Cs3AuGe4 (Pmmn) by r2SCAN + spin-orbit coupling (remark: The undoped crystal's own electrons and holes change the coefficient by 10 μV/K or more up to 10¹⁸ per cm³ at 900 K, and the second set's often at heavier doping and lower temperature too. Those values hang on the gap, and on giving electrons and holes the same relaxation time. r2SCAN usually makes a gap too narrow. HSE06 gives these bands a gap of 1.24 eV) -> ni(600 K) 1.2e+16 cm^-3, ni(900 K) 5.4e+17 cm^-3